With r2SCAN+rVV10, we obtain for PdSe2 (space group #64) a field gradient Vzz (Se) of -3.47 ×10²¹ V/m² and a field gradient's asymmetry (Se) of 0.74.

With r2SCAN meta-GGA, we obtain for RhSn (space group #194) a field gradient Vzz (Rh) of -10.7 ×10²¹ V/m², a field gradient's asymmetry (Rh) of 0.00, a field gradient Vzz (Sn) of 6.01 ×10²¹ V/m² and a field gradient's asymmetry (Sn) of 0.00.

With r2SCAN+rVV10, we obtain for AgGaHg2Se4 (space group #121) a field gradient Vzz (Ag) of 5.83 ×10²¹ V/m², a field gradient's asymmetry (Ag) of 0.00, a field gradient Vzz (Ga) of 0.49 ×10²¹ V/m², a field gradient's asymmetry (Ga) of 0.00, a quadrupole coupling size (Ga) of 2.01 MHz and a highest NQR line (Ga) of 1.00 MHz.

Calculations on Na3Np2HfS6 (space group C2/m) with r2SCAN meta-GGA yield a field gradient Vzz (Hf) of -5.19 ×10²¹ V/m², a field gradient's asymmetry (Hf) of 0.14, a quadrupole coupling size (Hf) of 423 MHz and a highest NQR line (Hf) of 90.4 MHz.

With r2SCAN meta-GGA, we obtain for C3TaTi5 (space group #12) a field gradient Vzz (Ta) of 40.6 ×10²¹ V/m², a field gradient's asymmetry (Ta) of 0.87, a quadrupole coupling size (Ta) of 3111 MHz and a highest NQR line (Ta) of 613 MHz.

Calculations on Cl3F6Na2 (space group #15) with r2SCAN meta-GGA yield a field gradient Vzz (Na) of -0.66 ×10²¹ V/m², a field gradient's asymmetry (Na) of 0.42, a quadrupole coupling size (Na) of 1.67 MHz and a highest NQR line (Na) of 0.859 MHz.

Calculations on Cd4Al6MoO16 (space group I-43m) with r2SCAN meta-GGA yield a field gradient Vzz (Mo) of 0.00 ×10²¹ V/m².

Calculations on ZrV2Ru5B2 (space group P4/mbm) with r2SCAN meta-GGA yield a field gradient Vzz (Zr) of 1.14 ×10²¹ V/m², a field gradient's asymmetry (Zr) of 0.15, a quadrupole coupling size (Zr) of 4.85 MHz, a highest NQR line (Zr) of 1.45 MHz, a field gradient Vzz (V) of -1.33 ×10²¹ V/m² and a field gradient's asymmetry (V) of 0.91.